DFT results

r2SCAN gives orthorhombic Mg2CdIn5 (Pbam, #55) a net magnetic moment of 0.00 μB per formula unit.